DFT results

We ran PET-OMAD-S (machine-learned potential) on RhAl3 (P63/mmc) and found that its unit cell volume is 121.1 Å³, its number of atoms in the cell is 8 and its volume per atom is 15.14 Å³.

When Cr3Si-type Nb$_3$Sb is calculated with SCAN, the unit cell volume is 148.1 Å³ and the number of atoms in the cell is 8.

When Sc3Ge2 (P63/mmc) is calculated with r²SCAN, the unit cell volume is 225.5 Å³, the number of formula units Z is 2 and the volume per atom is 22.55 Å³.

We ran optB86b-vdW on spinel iron thiochromite and found that its unit cell volume (Z = 8) is 948.6 Å³.

When ScSe (scandium monoselenide) (No. 216) is calculated with r²SCAN, the unit cell volume is 218.1 Å³, the number of formula units Z is 4 and the volume per atom is 27.27 Å³.

We ran GGA-PBEsol on Ni$_6$FeCu (No. 65) and found that its unit cell volume is 338.4 Å³, its number of atoms in the cell is 32 and its volume per atom is 10.58 Å³.

We ran MACE-MPA-0 (machine-learned potential) on Ga$_2$Ni$_2$TaSc (No. 26) and found that its unit cell volume is 180.3 Å³ and its number of formula units Z is 2.

We ran MACE-MPA-0 (machine-learned potential) on VTaZr$_2$N$_4$ (No. 156) and found that its unit cell volume (Z = 1) is 87.44 Å³.

We ran HSE on SnInSb (No. 186) and found that its unit cell volume (6 atoms) is 178.7 Å³.

When ZnPbSSe (No. 156) is calculated with PBE+D3(BJ), the unit cell volume (8 atoms) is 201.9 Å³.

When SnGe2SiSe4S4 (P2) is calculated with MS1, the unit cell volume is 335.0 Å³ and the number of atoms in the cell is 12.

We ran r²SCAN on W$_2$VGe$_3$Si$_3$ (No. 107) and found that its unit cell volume (Z = 2) is 251.8 Å³ and its volume per atom is 13.99 Å³.

When NiFe (Pm-3m) is calculated with GGA-PBE, the unit cell volume (Z = 1) is 23.24 Å³.

We ran SevenNet-l3i5 (machine-learned potential) on VZrS$_8$ (No. 89) and found that its unit cell volume (10 atoms) is 195.2 Å³.

When ZnMg$_3$N$_2$O (No. 123) is calculated with TM, the unit cell volume is 77.37 Å³, the number of atoms in the cell is 7 and the volume per atom is 11.05 Å³.

We ran GFN1-xTB (tight binding) on TaZr$_3$Se$_8$ (No. 166) (remark: doubtful: it relaxed to a cell whose proportions differ from the given one's by over 8%) and found that its unit cell volume (hexagonal axes) is 823.9 Å³ and its number of formula units Z is 3.

When AgCu$_2$RhMg$_4$ (No. 166) is calculated with GGA-PBEsol, the unit cell volume (hexagonal axes, Z = 3) is 374.8 Å³ and the volume per atom is 15.62 Å³.

When InSrB$_2$O$_6$ (No. 148) is calculated with DFT-LDA, the unit cell volume (hexagonal axes, Z = 3) is 360.6 Å³ and the volume per atom is 12.02 Å³.

We ran HSE on Mg$_2$Ge$_2$BiSb$_3$ (No. 5) and found that its unit cell volume is 512.1 Å³ and its number of atoms in the cell is 16.

When HgF$_2$ (mercury difluoride) (No. 225) is calculated with SCAN, the unit cell volume (12 atoms) is 169.7 Å³ and the volume per atom is 14.14 Å³.

When ZrAuAsO$_5$ (No. 15) is calculated with SevenNet-0 (machine-learned potential), the unit cell volume is 494.1 Å³ and the number of atoms in the cell is 32.

When SnSiO4 (I41md) is calculated with PBE+D3(BJ), the unit cell volume is 245.0 Å³ and the number of formula units Z is 4.

When LaTiTaNbO8 (P2) is calculated with MACE-MPA-0 (machine-learned potential), the unit cell volume is 155.0 Å³ and the number of formula units Z is 1.

When Ge$_2$NiF$_6$ (No. 147) is calculated with rVV10, the unit cell volume is 126.6 Å³ and the number of formula units Z is 1.

When NiLa$_4$Sb$_4$ (No. 71) is calculated with r²SCAN, the unit cell volume is 1139 Å³ and the number of formula units Z is 4.

We ran HSE on InY$_2$P (No. 12) and found that its unit cell volume is 210.2 Å³ and its number of formula units Z is 2.

When AlB2-type hafnium diboride (No. 191) is calculated with GGA-PBE, the unit cell volume is 29.88 Å³ and the number of atoms in the cell is 3.

When TaVGe$_4$ (No. 2) is calculated with r²SCAN, the unit cell volume (6 atoms) is 91.99 Å³ and the volume per atom is 15.33 Å³.

When CdMg$_{11}$La (No. 12) is calculated with r²SCAN, the unit cell volume (Z = 2) is 618.0 Å³ and the volume per atom is 23.77 Å³.

When Sc<sub>4</sub>Co<sub>2</sub>RhZn (R-3m, No. 166) is calculated with r²SCAN, the unit cell volume (hexagonal axes) is 399.4 Å³ and the number of atoms in the cell is 24.

We ran PW91 on CO$_2$ (carbon dioxide) (No. 181) and found that its unit cell volume (Z = 3) is 74.91 Å³.

When In$_2$SiSTe$_2$ (No. 156) is calculated with PET-MAD-S 1.6 (machine-learned potential), the unit cell volume (Z = 1) is 161.6 Å³.